DFT results

orthorhombic Pd5Sc2Sn in Pbam; DFT (r2SCAN); intraband plasma frequency: 2.98 eV; rms band velocity at the Fermi level: 3.06 ×10⁵ m/s; electrical resistivity times electron MFP: 18.2 ×10⁻¹⁶ Ω m²; ω_p,min: 2.61 eV; highest plasma frequency ω_p in any direction: 3.41 eV; best-axis ρλ: 14.4 ×10⁻¹⁶ Ω m²